Simulation summary

Within r²SCAN, stannite-type InZn2CuSe4 (for T = 300 K) is found to have a lattice thermal conductivity within one 100 nm grain (a) of 3.9 W/(m K), a lattice thermal conductivity within one 100 nm grain (b) of 3.9 W/(m K) and a lattice thermal conductivity within one 100 nm grain (c) of 3.6 W/(m K).
Within HSE, trigonal CsAmS2O8 (space group #147) is found to have a calculated least direct gap of 3.51 eV.
Within r²SCAN, orthorhombic SnCoMg4 (space group #71) is found to have a resistivity times mean free path along worst axis of 49.4 ×10⁻¹⁶ Ω m² and a spin polarisation of current of 82 %.
Ti2WPd (space group P4/mmm) was studied in r²SCAN (remark: metallic, and in good metals electrons carry most of the heat), where its electronic thermal conductivity by Wiedemann Franz at 300 K equals 41 W/(m K), its bulk over shear modulus equals 2.88, its longitudinal sound speed equals 5.12 km/s, its transverse sound speed equals 2.50 km/s, its mean sound speed equals 2.80 km/s, its Debye temperature equals 333 K and its minimum lattice thermal conductivity equals 0.90 W/(m K).
tetragonal ScNiON (space group #123) was studied in r²SCAN, where its hole mass (in the ab plane) equals 0.32 m_e and its hole mass (along c) equals 1.9 m_e.
Within r²SCAN, Rb2Tl3PuO6 (space group C2/m) is found to have a net moment of 0.08 μB per atom.
rhombohedral Ga4ZnAs4S (space group #160) was studied in r²SCAN, where its lowest optical phonon at the zone centre (negative if imaginary) equals 44.99 cm⁻¹, its mean lattice thermal conductivity at 300 K equals 20.10 W/(m K), its lattice thermal conductivity across the c axis at 300 K equals 21.78 W/(m K) and its mean lattice thermal conductivity at 300 K with a single isotope of each element equals 20.52 W/(m K).
Within r²SCAN, YFeAl5 (space group P4/mmm) is found to have a mean interband ε2 from 800 to 2500 nm of 39.
Within r²SCAN, monoclinic AlYBa2O5 (space group #14) (for T = 600 K) is found to have a median free path (heat carriers) of 8.9 nm, a median speed (heat carriers) of 2.6 km/s and a median lifetime (heat carriers) of 3.6 ps.
Ca2Pd3AuIn2 (space group P3m1) was studied in r²SCAN, where its mean Bader basin volume (Ca) equals 13.4 Å³, its mean Bader basin volume (Pd) equals 23.2 Å³, its mean Bader basin volume (Au) equals 27.2 Å³ and its mean Bader basin volume (In) equals 21.9 Å³.
orthorhombic Pt3Ni2Co3 (space group #71) was studied in r²SCAN, where its bulk modulus equals 215 GPa.
DyAgTe2 (space group P-421m) was studied in HSE06 with spin-orbit coupling where it matters, averaged at 300 K, over all directions (remark: without spin-orbit coupling), where its mean hole mass in HSE06 equals 0.44 mₑ.
MnBe12 (space group I4/mmm) was studied in r2SCAN with spin–orbit coupling, where its magnetic anisotropy constant equals -0.074 MJ/m³, its magnetic anisotropy energy equals -0.049 meV per magnetic atom and its spin magnetisation equals 0.23 T.
Within r²SCAN, rhombohedral GaNa2CsF6 (space group #146) is found to have a mean Bader basin volume (Cs) of 33.7 Å³, a mean Bader basin volume (Na) of 8.7 Å³, a mean Bader basin volume (Ga) of 6.6 Å³ and a mean Bader basin volume (F) of 16.2 Å³.
Within GFN1-xTB (tight binding), rhombohedral Ga4In3P4As3 (space group #160) (remark: without LO-TO splitting) is found to have a top optical phonon of 345 cm⁻¹.
K3TlBr6 (space group P21/c) was studied in r2SCAN+rVV10, where its energy above hull equals 4 meV/atom, its cohesive energy equals 2.83 eV/atom, its density equals 3.91 g/cm³ and its formation energy with spin-orbit coupling equals -1.422 eV/atom.
Within PET-OMat-S (machine-learned potential), orthorhombic AlCo3Mn2 (space group #65) is found to have a lowest optical phonon at the zone centre (negative if imaginary) of 131.5 cm⁻¹.
Within r²SCAN, TiMnFe4 (space group P3m1) is found to have an energy of formation of -0.02 eV per atom.
Within PBEsol+DMFT, a neutral Ti-on-Ru antisite in TiRuAl2 (space group F-43m) (32-atom cell) is found to have a largest lasting moment of a d shell in the paramagnet of 0.922 μB and a largest instantaneous moment of a d shell of 1.826 μB.
Within r2SCAN shifted to the HSE06 gap, tetragonal LiCmTiO4 (space group #129) is found to have a refractive index at 589 nm (across c) of 2.15 and a refractive index at 589 nm (along c) of 2.16.
Within r²SCAN, Ti2Ge3Si (space group C2221) is found to have an elastic constant (C11) of 260 GPa, an elastic constant (C12) of 23.9 GPa, an elastic constant (C13) of 89.9 GPa, an elastic constant (C22) of 265 GPa, an elastic constant (C23) of 38.3 GPa and an elastic constant (C33) of 350 GPa.
Within r²SCAN, cubic Os7Yb4Ge6 (space group #229) is found to have a calculated band gap of 0.00 eV.
Ca4Bi2Te (space group I-42d) (at 300 K) was studied in r2SCAN+rVV10, where its lattice thermal conductivity (a) equals 1.4 W/(m K), its lattice thermal conductivity (b) equals 1.4 W/(m K) and its lattice thermal conductivity (c) equals 1.4 W/(m K).
Mo3Cd on amorphous HfO2 was studied in r2SCAN with HSE06 band edges (remark: a learned potential made the glass; doubtful), where its hole barrier equals 4.042 eV.
monoclinic Al4NbTi3 (space group #6) was studied in PET-OMAD-S (machine-learned potential), where its transverse speed of sound in a polycrystal equals 3.917 km/s and its elastic Debye temperature equals 514.0 K.
tetragonal Zn4FeMn (space group #123) (+1.6% strain along the [100] axis, no transverse cell relaxation) was studied in r²SCAN, where its lowest optical phonon at the zone centre (negative if imaginary) equals 83.74 cm⁻¹.
Within HSE, BaZrN2 (space group P4/nmm) is found to have a volume of 18.1 Å³ per atom.
Within r²SCAN, Ca3Pd3Tl2Pb (space group Amm2) is found to have a field gradient Vzz (Tl) of 4.16 ×10²¹ V/m², a field gradient's asymmetry (Tl) of 0.71, a field gradient Vzz (Pb) of -16.6 ×10²¹ V/m² and a field gradient's asymmetry (Pb) of 0.50.
monoclinic GeTeSe4 (space group #12) was studied in r2SCAN+rVV10, where its energy of formation equals -0.12 eV per atom.
tetragonal In2TeS2 (space group #109) was studied in r2SCAN+rVV10 and r2SCAN, where its electron Frohlich coupling equals 0.715, its electron polaron binding equals 18 meV, its electron polaron mass equals 0.26 m_e and its mean longitudinal polar phonon equals 25 meV.
Within r²SCAN, tetragonal BiPdMg2 (space group #123) is found to have a mean Bader basin volume (Mg) of 6.9 Å³, a mean Bader basin volume (Pd) of 32.7 Å³ and a mean Bader basin volume (Bi) of 37.8 Å³.
trigonal RuPtSrO6 (space group #149) was studied in r²SCAN, where its plasma frequency equals 1.23 eV, its rms Fermi velocity equals 1.31 ×10⁵ m/s, its resistivity times mean free path equals 45.0 ×10⁻¹⁶ Ω m², its lowest plasma frequency equals 0.65 eV, its highest plasma frequency equals 1.44 eV and its resistivity times mean free path along best axis equals 34.5 ×10⁻¹⁶ Ω m².